DFT results

monoclinic sodium copper sulfide NaCuS₄ (P2/m); r2SCAN, from the optical spectrum; Drude plasma frequency: 3.99 eV
tetragonal barium palladium phosphide BaPd₃P (P4/nmm); r2SCAN, from the optical spectrum; Drude plasma frequency: 2.96 eV